Calculated properties

PET-OMat-S (machine-learned potential) gives Hg6S3Se2Te [R3m] an elastic constant C44 of 12.84 GPa, a Poisson's ratio (Hill average) of 0.343, a longitudinal speed of sound in a polycrystal of 2.891 km/s, a transverse speed of sound in a polycrystal of 1.413 km/s and an elastic Debye temperature of 152.3 K. PET-OMat-S (machine-learned potential) predicts that Pb5S2Se2Te [R3m] has an elastic constant C44 of 36.52 GPa, a Poisson's ratio (Hill average) of 0.282, a longitudinal speed of sound in a polycrystal of 3.135 km/s, a transverse speed of sound in a polycrystal of 1.727 km/s and an elastic Debye temperature of 184.8 K.